{"formula": "LaTeSe2O", "sg": "No. 129", "case": "+0.75% equibiaxial strain in (001)", "xc": "HSE06", "near-Fermi-level density of states (DOS, window half-width ≈ 0.2 eV) [states/eV per atom]": 0.130}
{"formula": "L12 TiAl3", "case": "substitutional In on the Ti site, 1 in every 8 substituted", "xc": "PBEsol", "near-Fermi-level density of states (DOS, window half-width ≈ 0.4 eV) [states/eV per atom]": 0.546}
{"formula": "Ti2Mo", "sg": "I4/mmm", "case": "Zr substituting for Ti, 1 in 18", "xc": "r2SCAN+SOC", "near-Fermi-level density of states (DOS, window half-width ≈ 0.4 eV) [states/eV per atom]": 1.347}
{"formula": "GaAl2As3", "sg": "No. 9", "case": "substitutional Si on the Ga site", "xc": "r2SCAN with HSE06 band edges", "remark": "further charges may be stable", "(-/+) charge transition level above the VBM [eV]": 2.00, "(-/+) charge transition level below the CBM [eV]": 0.08}
{"formula": "fcc Al(100)/rhombohedral AgScO2(01-12)", "xc": "r2SCAN+rVV10", "shortest interfacial contact distance [angstrom]": 1.78, "interface dipole potential [eV]": 1.16}
{"formula": "LaTixGa1−xO3 (x = 0.375)", "sg": "No. 62", "case": "substitutionally disordered alloy", "xc": "r2SCAN+U", "mean nearest-neighbour Ti–O distance [angstrom]": 2.04, "mean nearest-neighbour Ga–O distance [angstrom]": 1.99}
{"formula": "K2Cd2Te2Se", "sg": "C2/m", "xc": "r2SCAN+SOC", "spin-orbit-induced spin splitting in the valence band [meV]": 0.00, "α (VB spin splitting) [eV Å]": 0.00, "conduction-electron spin splitting [meV]": 0.00, "spin-splitting coefficient αCB [eV Å]": 0.00}
{"formula": "WRh6Pt2", "sg": "C2/m", "xc": "r2SCAN", "average volume per atom [Å^3/atom]": 14.2}
{"formula": "Nb21S8", "sg": "I4/m", "xc": "r2SCAN+rVV10", "ρ_calc [g/cm³]": 7.73, "energy relative to the most stable decomposition products [meV atom⁻¹]": 6, "atomisation energy per atom [eV/atom]": 6.45, "DOS at the Fermi level [per eV per atom]": 0.57}
{"formula": "CdZn4Te4Se", "sg": "No. 44", "case": "electron carriers", "xc": "HSE06+SOC", "highest power factor normalised by the relaxation time at 300 K [×10¹⁰ W/(m K² s)]": 1.4, "highest power factor normalised by the relaxation time at 600 K [×10¹⁰ W/(m K² s)]": 3.9, "highest power factor normalised by the relaxation time at 900 K [×10¹⁰ W/(m K² s)]": 10}
{"formula": "WSb2O6", "sg": "No. 2", "xc": "r2SCAN", "frequency of the strongest IR mode [cm-1]": 370, "intensity of the strongest IR band [km/mol]": 1331, "total infrared absorption intensity [km/mol]": 13621, "ωLO,max [cm-1]": 950}
{"formula": "Ca3YSc3Te8", "sg": "No. 166", "xc": "r2SCAN+rVV10", "Im ε_inter at ħω = 3 eV": 4.9, "Im ε_inter at ħω = 5 eV": 8.9}